chalcopyrite BeSnAs₂ in I4̄2d, electron transport by HSE06 with spin–orbit coupling → maximum PF/τ at room temperature with a Seebeck coefficient of at least 100 μV/K in magnitude 7.0 ×10¹⁰ W/(m K² s), maximum PF/τ at 600 K with a Seebeck coefficient of at least 100 μV/K in magnitude 57 ×10¹⁰ W/(m K² s)
BaZn₃V₂O₈(OH)₂ in R3̄m, electron transport by r²SCAN with spin–orbit coupling → max. power factor/τ (T = 300 K) 12 ×10¹⁰ W/(m K² s), max. power factor/τ (T = 600 K) 12 ×10¹⁰ W/(m K² s), max. power factor/τ (T = 900 K) 11 ×10¹⁰ W/(m K² s)